With r2SCAN+rVV10, we obtain for amorphous hafnium strontium oxide (Hf$_{0.64}$Sr$_{0.36}$O$_{1.64}$) (remark: a learned potential made the glass; this method failed its lab check; its conductivities tend to be low) a harmonic Allen-Feldman heat conductivity at 300 K of 0.695 W m⁻¹ K⁻¹ and a thermal diffusivity coefficient at 300 K of 0.309 mm²/s.
Calculations on non-crystalline CaO/Al2O3-doped SiO2 (15.3 mol% CaO and 9.3 mol% Al2O3) with r2SCAN+rVV10 (remark: a learned potential made the glass; this method failed its lab check; its conductivities tend to be low) yield a harmonic Allen-Feldman heat conductivity at 300 K of 0.949 W m⁻¹ K⁻¹ and a thermal diffusivity coefficient at 300 K of 0.516 mm²/s.
With r2SCAN+rVV10, we obtain for amorphous Se-Te-As (31 at.% Te and 13 at.% As, balance Se) (remark: a learned potential made the glass; this method failed its lab check; its conductivities tend to be low) a harmonic Allen-Feldman heat conductivity at 300 K of 0.135 W m⁻¹ K⁻¹ and a thermal diffusivity coefficient at 300 K of 0.109 mm²/s.